Computed values

formula, symmetry, case, theory, remark, result
Ba2InAl7, P-4m2, -, r2SCAN, -, EFG tensor eigenvalue Vzz for Ba 3.20 ×10²¹ V/m²; ηQ(Ba) 0.13; magnitude of CQ(Ba) 18.3 MHz; Ba NQR frequency ν_NQR (highest line) 9.15 MHz; EFG tensor eigenvalue Vzz for In -10.5 ×10²¹ V/m²; ηQ(In) 0.00
HfIrPdZn, I-4m2, -, r2SCAN, -, average Bader volume of Hf 12.1 Å³; average Bader volume of Ir 21.1 Å³; average Bader volume of Pd 17.3 Å³; average Bader volume of Zn 11.9 Å³
La₃NiPd, P2₁/m, -, r2SCAN, -, unscreened Drude ħω_p 2.28 eV; minimum unscreened plasma energy over polarizations 1.92 eV; lowest plasmon excitation energy 10.33 eV; plasmonic quality factor −ε1/ε2 at 633 nm 0.44; opaque-surface solar absorptance α_sol 37 %; visible light transmittance of a 10 nm film 26 %
Fd-3m ZrW2(100) on Fd-3m Si(100), -, -, r²SCAN+rVV10, this method failed a lab check: work of separation, work of separation 4.45 J/m²
La₅Rh₂Ag₂, Cmce, -, r2SCAN, -, average Bader volume of La 24.8 Å³; average Bader volume of Rh 27.8 Å³; average Bader volume of Ag 34.7 Å³
CdGa₄As₄Se, R3m, -, r2SCAN, -, largest component of the Pockels tensor 3.69 pm/V; largest product of the cubed refractive index and the Pockels coefficient 134 pm/V; highest n³r normalized by the relative permittivity in the field direction 10.0 pm/V
RbNaNpBr6, P-31c, -, r²SCAN+rVV10, -, effective density of states in the valence band at room temperature 8.4e+20 cm⁻³; splitting between the top valence band and the next same-spin band 0.00 eV; ΔE to VB top of opposite spin 0.63 eV
Hf₂RuRh, Fm-3m, -, r2SCAN, -, DOS at the Fermi level 0.74 per eV per atom
HfCoP, Pnma, -, r2SCAN, -, rms vibrational amplitude of Hf in the a direction at 298 K 0.052 Å; rms displacement of Hf along the b axis at 298 K 0.057 Å; square root of the c-axis mean-square displacement (MSD) of Hf at 298 K 0.052 Å; rms vibrational amplitude of Co in the a direction at 298 K 0.062 Å; rms displacement of Co along the b axis at 298 K 0.060 Å; square root of the c-axis mean-square displacement (MSD) of Co at 298 K 0.063 Å
Zn4Si2O7(OH)2, Imm2, -, r2SCAN, -, average volume per atom 13.6 A^3/atom
YCu₃Zn₂, P6/mmm, -, r2SCAN, -, width of the hyperbolic region 0.00 eV; avg. Im ε_inter for λ from 800 to 2500 nm 40
Y2Ni4Ge3Sb, P-4m2, -, r2SCAN, -, bare plasma frequency ωpl 4.61 eV; square root of the mean-square Fermi velocity 5.22 ×10⁵ m/s; product of resistivity and mean free path 12.5 ×10⁻¹⁶ Ω m²; min. plasma freq. 4.04 eV; ħω_p (max) 4.88 eV; product of bulk resistivity and mean free path (ρ0λ) along the optimal axis 11.0 ×10⁻¹⁶ Ω m²
UCo2Ge2, I4/mmm, +0.8% biaxial strain in the (001) plane, OFR2, "doubtful: the run may have ended in a false, metastable or unconverged electronic or spin state", net spin moment 0.06 μB/atom
amorphous C69Si31 at 2.896 g/cm³, -, -, r²SCAN+rVV10, a learned potential made the glass, "constant-volume specific heat (harmonic approximation, 100 K) 0.148 J/(g K); constant-volume specific heat (harmonic approximation, 150 K) 0.307 J/(g K); constant-volume specific heat (harmonic approximation, 200 K) 0.465 J/(g K); constant-volume specific heat (harmonic approximation, 250 K) 0.609 J/(g K); constant-volume specific heat (harmonic approximation, 300 K) 0.735 J/(g K); constant-volume specific heat (harmonic approximation, 400 K) 0.931 J/(g K)"
C₁₁H₁₁N₃S₂, P-1, -, r²SCAN+rVV10, -, bulk elastic modulus 13 GPa
amorphous Hf₀.₅₅Ta₀.₂₇Si₀.₁₈O₂.₁₃₅, -, -, r²SCAN+rVV10, a learned potential made the glass, "constant-volume specific heat (harmonic approximation, 500 K) 0.364 J/(g K); constant-volume specific heat (harmonic approximation, 600 K) 0.379 J/(g K)"